First-principles data

At the DFT-HSE06 level, C on O's site next to Ti on Ga's site in β-Ga2O3 (C2/m) shows a metastable transition level above valence band (+1/0) of 3.31 eV, a metastable transition level below conduction band (+1/0) of 0.87 eV, a metastable transition level above valence band (0/-1) of 3.16 eV and a metastable transition level below conduction band (0/-1) of 1.03 eV. At the r2SCAN+rVV10 level, Ba₂SrPt₄Sb₃ (No. 115) shows a unscreened plasma energy of free electrons of 3.26 eV, a least unscreened plasma energy over polarisations of 2.82 eV, a lowest plasmon of 12.29 eV, a sunlight absorbed by an opaque piece of 53 %, a daylight through a 10 nm film of 36 % and a width of hyperbolic range of 0.00 eV. At the r2SCAN+U level, Na₂PuBr₅ (No. 63) shows a net moment of 0.62 μB per atom. According to DFT-r2SCAN, Ga2AlBN4 (P-42m) (+2.25% shear strain between [100] and [001]) has an energy relative to the unstrained cell of 3.027 meV/atom and a shear stress of 4.447 GPa. According to DFT-r2SCAN, CaAl2O4 (P63) (at 300 K) has a cubic forces at classical thermal displacements percent of harmonic of 14, a four phonon percent of heat carrying phonons scattering of 13 and a tunnelling percent of conductivity of 33. According to DFT-r2SCAN, Ti₃TaNi₁₂ (No. 123) has a resistivity times mean free path along worst axis of 26.2 ×10⁻¹⁶ Ω m². At the DFT-r2SCAN level, TlMn(SeO4)2 (C2/m) shows an electrons per atom (filled shells, Se 4p) of 1.4, a band centre from the valence band top (filled shells, Se 4p) of -6.63 eV, an electrons per atom (filled shells, O 2p) of 4.9 and a band centre from the valence band top (filled shells, O 2p) of -3.59 eV. According to DFT-r2SCAN, IrSi₂ (No. 64) has a bulk modulus of 214 GPa. According to GAM, In₃Ga₄Sb₃As₄ (No. 160) (under an applied pressure of 4.5 GPa) has a theoretical band gap of 0.00 eV. According to r2SCAN+U+rVV10, CoRe₂O₈ (No. 164) has an electrons per atom (filled shells, Co 3d) of 7.1, a band centre from the valence band top (filled shells, Co 3d) of -2.38 eV, an electrons per atom (filled shells, Re 5d) of 3.9, a band centre from the valence band top (filled shells, Re 5d) of -5.37 eV, an electrons per atom (filled shells, O 2p) of 4.7 and a band centre from the valence band top (filled shells, O 2p) of -3.24 eV. According to WC, CaLuZn (I4mm) has a resistivity times mean free path, ρλ (in the basal plane) of 17.87 10⁻¹⁶ Ω m² and a resistivity times mean free path, ρλ (along c) of 17.43 10⁻¹⁶ Ω m². At the DFT-PBEsol level, LaGaSe2 (Pm) shows a theoretical band gap of 0.31 eV.